Computed values

With r2SCAN+rVV10, we obtain for C14H16N8O4Pt (space group P-1) an elastic constant (C24) of -1.4 GPa, an elastic constant (C25) of -1.7 GPa, an elastic constant (C26) of 3.4 GPa, an elastic constant (C34) of 3.3 GPa, an elastic constant (C35) of 2.5 GPa and an elastic constant (C36) of -0.8 GPa.
Calculations on C27H18Br2 (space group C2) with r2SCAN+rVV10 yield an elastic constant (C11) of 11.3 GPa, an elastic constant (C12) of 8.0 GPa, an elastic constant (C13) of 6.0 GPa, an elastic constant (C22) of 22.2 GPa, an elastic constant (C23) of 4.7 GPa and an elastic constant (C33) of 18.0 GPa.
Calculations on Sn(BF4)F (space group Cc) with r2SCAN+rVV10 and r2SCAN yield an elastic constant (C46) of 0.2 GPa.
With r2SCAN+rVV10, we obtain for Pr2BC (space group C2/m) an elastic constant (C11) of 60.2 GPa, an elastic constant (C12) of 24.8 GPa, an elastic constant (C13) of 22.9 GPa, an elastic constant (C22) of 99.7 GPa, an elastic constant (C23) of 26.3 GPa and an elastic constant (C33) of 168 GPa.
With r2SCAN, we obtain for TiN an elastic constant (C11) of 621 GPa, an elastic constant (C12) of 136 GPa and an elastic constant (C44) of 179 GPa. As measured, it has a C11 of 625 GPa (cubic), a C12 of 165 GPa (cubic) and a C44 of 163 GPa (cubic).
Calculations on HfRh3Ga2 (space group P-3m1) with r2SCAN (remark: elastically unstable) yield an elastic constant (C11) of 260 GPa, an elastic constant (C12) of 203 GPa, an elastic constant (C13) of 155 GPa, an elastic constant (C33) of 304 GPa, an elastic constant (C44) of -4.1 GPa and an elastic constant (C14) of 62.2 GPa.
Calculations on Rb2ZnBr4 (space group P2_1/c) with r2SCAN+rVV10 yield an elastic constant (C11) of 20.7 GPa, an elastic constant (C12) of 11.0 GPa, an elastic constant (C13) of 11.7 GPa, an elastic constant (C22) of 31.2 GPa, an elastic constant (C23) of 10.7 GPa and an elastic constant (C33) of 21.9 GPa.
With r2SCAN+rVV10, we obtain for C6H4N2S3 (space group Cc) an elastic constant (C46) of 1.4 GPa.